Compound & Symmetry & Theory & Result \\
\hline
ZrTaMoSi6 & P2 & PET-OMAD-S (machine-learned potential) & unit cell volume 130.6 Å³; number of formula units Z 1 \\
Ga4SiGeSe2 & No. 82 & r2SCAN & unit cell volume 375.1 Å³; number of atoms in the cell 16; volume per atom 23.45 Å³ \\
Li3In17N18 & No. 6 & r2SCAN & cell volume 1125 Å³; number of atoms in the cell 76; volume per atom 14.80 Å³ \\
selenium (Se) & No. 63 & vdW-DF3-opt1 & unit cell volume 224.9 Å³; number of atoms in the cell 8 \\
thallium(I) fluoride (TlF) & No. 57 & HSE06 & unit cell volume 202.2 Å³; number of formula units Z 4 \\
PdTiF8 & Imm2 & r2SCAN & volume of the conventional unit cell (20 atoms) 251.2 Å³ \\
CaZn2GaAl & No. 5 & HSE06 & volume of the conventional unit cell (10 atoms) 194.7 Å³; volume per atom 19.47 Å³ \\
SrCaCuO2F2 & No. 63 & SevenNet-0 (machine-learned potential) & volume of the conventional unit cell (Z = 4) 388.8 Å³; volume per atom 13.88 Å³ \\